Au4Ba3In7 (space group No. 12) by r2SCAN meta-GGA → enthalpy of formation -0.6 eV/atom
Sn2Sr5 (space group No. 15) by r2SCAN meta-GGA → bulk modulus 21 GPa
Mn6TaV5 (space group No. 65) by r2SCAN + SOC → spin magnetization 0.15 T
crystalline MoTaN2 on amorphous ZrO2 with 7 O/nm² between them by r2SCAN meta-GGA (remark: a learned potential made the glass) → work function of the metal surface exposed by separating the interface 6.736 eV
Co5Ga3 (space group No. 65) by r2SCAN meta-GGA → mean phonon frequency ⟨ω⟩ for Co atoms 199 1/cm, mean phonon frequency ⟨ω⟩ for Ga atoms 190 1/cm
Cu2Lu (space group No. 74) by r2SCAN meta-GGA → shear modulus of elasticity 24.2 GPa, modulus of elasticity 67.2 GPa, Poisson coefficient 0.39, D_calc 10.1 g/cm^3, K 99.5 GPa, universal anisotropic index 0.72
GeRh2Sb (space group No. 26) by r2SCAN meta-GGA → CIE L* 78, a* coordinate in CIELAB color space -1, CIE 1976 b* coordinate 4, chroma C* 4
ordered Cs1.5K0.5AgH3 (space group No. 164) by r2SCAN+rVV10 → energy above the convex hull 21 meV/atom, cohesive energy per atom 2.15 eV/atom, D_calc 3.75 g/cm^3
KScSe4Si (space group No. 11) by r2SCAN+rVV10 → average net Bader charge per K atom 0.84 e, average net Bader charge per Sc atom 1.82 e, average net Bader charge per Si atom 2.30 e, average net Bader charge per Se atom -1.24 e
Ca2CuZn2P3 (space group P63/mmc), Eu on Ca's site, in the growth that favours it most by r2SCAN with HSE06 band edges → defect formation energy of the +1 charge state for EF at the valence band edge 0.35 eV, defect formation energy of the 0 charge state for EF at the valence band edge 0.02 eV
Ti3W (space group No. 225) by r2SCAN meta-GGA → magnetization M 0.5 μ_B/atom
Ga2Li2Pt (space group No. 166) by r2SCAN meta-GGA → electric field gradient Vzz at Li -0.08 ×10²¹ V/m², EFG asymmetry (Li) 0.00, Li quadrupolar coupling constant CQ (absolute value) 0.074 MHz, highest Li NQR frequency 0.037 MHz, electric field gradient Vzz at Ga 6.21 ×10²¹ V/m², EFG asymmetry (Ga) 0.00
ScSe3Y (space group No. 62) by r2SCAN meta-GGA → m*h,b 0.24 m0, hole eff. mass (c direction) 1.1 m0, effective hole mass parallel to a 1.7 m0
AgBi2CuSe4 (space group No. 31) by r2SCAN+rVV10 → energy above the convex hull 136 meV/atom, cohesive energy per atom 3.10 eV/atom, D_calc 6.57 g/cm^3, formation energy with SOC -0.152 eV/atom
ordered CdSe0.2S0.8 (space group No. 160), small electron polaron by r2SCAN+rVV10 (remark: no self-trapped carrier was found) → polaron self-trapping energy 0.00 eV
MnNiRhSn (space group No. 119) by r2SCAN + SOC → local orbital moment on Ni for spin quantisation along the c axis 0.039 μB, orbital magnetic moment of nickel with spins along the a axis 0.025 μB
Ga8Ni3Y3 (space group No. 71), double counting: fixed, bands: r2scan, kelvin: 600 by r2SCAN+DMFT at 600 K with a fixed double counting, paramagnetic → PM-state E_gap (DMFT) 0.0 eV, mass renormalisation factor within DMFT 1.10, Sommerfeld coefficient γ per formula unit from DMFT 14.6 mJ/(mol K²), largest long-time local moment (z component, paramagnetic DMFT) 0.00 μB, max. local √⟨m_z²⟩ (DMFT) 0.99 μB
Fe3MnNb4 (space group No. 229) by SevenNet-l3i5 (machine-learned potential) → mean atomic volume 14 Å3/atom
CuPd5Y2 (space group No. 55) by r2SCAN meta-GGA → intraband plasma frequency 4.16 eV, RMS Fermi velocity 7.85 ×10⁵ m/s, λ × ρ0 23.2 ×10⁻¹⁶ Ω m², min. plasma freq. 3.94 eV, Drude plasma energy (maximum over directions) 4.32 eV, ρ × λ (best axis) 21.7 ×10⁻¹⁶ Ω m²
OTi4 (space group No. 47) by r2SCAN meta-GGA → average net Bader charge per Ti atom 0.37 e, average net Bader charge per O atom -1.49 e
AgCo4Ru5 (space group No. 123), +1% uniaxial strain parallel to [100] by r2SCAN meta-GGA → electronic density of states near the Fermi level (within about 0.2 eV) 1.201 states/eV per atom, electron spin polarization in an energy window around EF -4.35 %, largest local spin magnetic moment μ_spin 1.477 μB
VZn5 (space group No. 65) by r2SCAN meta-GGA → computed energy band gap 0.0 eV
Rb2NbSeCl5 (space group I4mm) by HLE16 (remark: doubtful) → directionally averaged hole effective mass (harmonic mean) 2.107 m0
AsFO4Ti (space group No. 15) by r2SCAN meta-GGA → C44 35.8 GPa, C55 88.2 GPa, C66 55.1 GPa, C15 -50.3 GPa, C25 -1.9 GPa, C35 19.0 GPa